1. Bi2Si3O9 [P63/m], interstitial Si, in the growth that favours it most: r2SCAN with HSE06 band edges formation energy with Fermi level at valence band top (charge +4) -4.48 eV, formation energy with Fermi level at valence band top (charge +3) -1.75 eV, formation energy with Fermi level at valence band top (charge +2) 0.89 eV, formation energy with Fermi level at valence band top (charge +1) 4.19 eV, formation energy with Fermi level at valence band top (charge -1) 12.59 eV, formation energy with Fermi level at valence band top (charge -2) 17.36 eV
2. Zn₂In₂O₅ [R3m, rhombohedral]: r2SCAN volume 12.9 Å³/atom
3. LiTaOsSn [F4̄3m, cubic]: r2SCAN bulk over shear modulus 2.12, longitudinal sound speed 4.84 km/s, transverse sound speed 2.60 km/s, mean sound speed 2.90 km/s, Debye temperature 345 K, minimum lattice thermal conductivity 0.89 W/(m K)
4. rhombohedral EuOF, at 300 kelvin: r2SCAN median free path (heat carriers) 31 nm, median speed (heat carriers) 2.7 km/s, median lifetime (heat carriers) 9.8 ps
5. Sr₂CaPd₃Sb₄ [P4̄m2, tetragonal], V_Sb[0] (site 2 of 3), supercell of 30 atoms: r2SCAN mean outward shift of the defect site's first shell of neighbours 0.080 Å, largest shift of a host atom 0.164 Å
6. Li₃Cu₂Al₅Se₄S₆ [C222, orthorhombic], As_Se: r2SCAN, against HSE06's band edges defect's donor level, below the conduction-band bottom 2.83 eV, defect's acceptor level, above the valence-band top 1.32 eV, defect's deepest level, from the nearer band edge 1.32 eV, peak energy of the acceptor's emission 1.57 eV, defect's classical barrier to capture 1.36 eV
7. MgHf₄N₅ [I4/m, tetragonal]: PBEsol shear modulus 182 GPa, Young's modulus 441 GPa
8. Zr₆Fe₂Ir [Immm, orthorhombic]: r2SCAN net moment 0.00 μB/atom